DFT results

compound & symmetry & functional & result \\
\hline
Y3InTe6 & Cmc2_1, #36 & r²SCAN+rVV10 & unit cell volume (Z = 4) 1323 Å³; volume per atom 33.08 Å³ \\
tetragonal tungsten disilicide & - & optB88-vdW & unit cell volume (6 atoms) 82.91 Å³ \\
Pb6C5Ge & P3m1 & rVV10 & unit cell volume 261.9 Å³; number of formula units Z 1 \\
HfSiC2 & P-4m2 & HISS & unit cell volume (Z = 1) 51.78 Å³; volume per atom 12.94 Å³ \\
BaGeN2 & P4/nmm, #129 & optB88-vdW & unit cell volume (8 atoms) 129.6 Å³ \\
MnNiAl2 & Pmma & r2SCAN & unit cell volume 102.2 Å³; number of atoms in the cell 8 \\
GeSi3O8 & Pmmm & r2SCAN & unit cell volume 98.01 Å³; number of atoms in the cell 12 \\
ScPt2Zn3 & Cmmm & HSE06 & unit cell volume (Z = 2) 196.2 Å³ \\
lithium strontium aluminum fluoride (LiSAF) & - & revPBE+D3 & unit cell volume 237.1 Å³; number of atoms in the cell 18 \\
Zn3SnS4 & Pm-3m, #221 & PBEsol & unit cell volume 141.6 Å³; number of atoms in the cell 8 \\
hydrated lime & Pmn2_1, #31 & r²SCAN+rVV10 & unit cell volume (Z = 2) 101.8 Å³ \\
Ca6HfO8 & Fm-3m & r2SCAN & unit cell volume 865.2 Å³; number of atoms in the cell 60 \\
CuAl3O6 & Cm & r2SCAN & unit cell volume (Z = 2) 192.4 Å³ \\
HfZr2S5Te & P1, #1 & r²SCAN+D3(BJ) & unit cell volume 220.4 Å³; number of atoms in the cell 9 \\
LiCuCo4O8 & F-43m, #216 & r2SCAN & unit cell volume 507.9 Å³; number of formula units Z 4 \\
YTaN2O & Ima2, #46 & r2SCAN & unit cell volume (Z = 4) 248.5 Å³; volume per atom 12.43 Å³ \\
InGaSb2 & Pmn2_1, #31 & PBE & unit cell volume 264.2 Å³; number of formula units Z 2 \\
Al4P2AsSb & R3m, #160 & MACE-MPA-0+D3(BJ) (machine-learned potential) & unit cell volume (hexagonal axes) 540.9 Å³; number of formula units Z 3 \\
AgMgGaTe3 & Cm & r²SCAN+rVV10 & unit cell volume (12 atoms) 376.4 Å³ \\
SnSb3 & R-3m, #166 & PBEsol & unit cell volume (hexagonal axes, Z = 6) 690.3 Å³; volume per atom 28.76 Å³ \\
MgZn2HgSTe3 & Pm, #6 & HSE06 & unit cell volume (8 atoms) 232.8 Å³ \\
Mg8Se2Te3S3 & Pm, #6 & MACE-MPA-0 (machine-learned potential) & unit cell volume 451.5 Å³; number of atoms in the cell 16 \\
Li6Ni2Ag & C2/m, #12 & r2SCAN & unit cell volume (18 atoms) 247.7 Å³ \\
Ga2Se5 & P-1, #2 & r²SCAN+D4 & unit cell volume 363.4 Å³; number of atoms in the cell 14 \\
B2 MgAg & Pm-3m, #221 & r2SCAN & unit cell volume 35.92 Å³; number of atoms in the cell 2; volume per atom 17.96 Å³ \\
In2PBi & I-42d & PET-MAD-S 1.6+D3(BJ) (machine-learned potential) & unit cell volume (16 atoms) 492.3 Å³; volume per atom 30.77 Å³ \\
InSn & I4_1/amd, #141 & r²SCAN+D3(BJ)-ATM & unit cell volume (8 atoms) 210.9 Å³ \\
MoCuPt & I4mm & PBEsol & unit cell volume (6 atoms) 82.94 Å³ \\
simple cubic tin & - & PBE & unit cell volume (1 atom) 29.42 Å³ \\
KAg3Au2 & Cmmm, #65 & r2SCAN & unit cell volume 258.1 Å³; number of atoms in the cell 12 \\
C42H24N16Te2 & P-1, #2 & r²SCAN+D3(BJ) & unit cell volume (84 atoms) 1001 Å³ \\
Y2Ni2O5 & Pnma & r²SCAN+U & unit cell volume 407.2 Å³; number of atoms in the cell 36 \\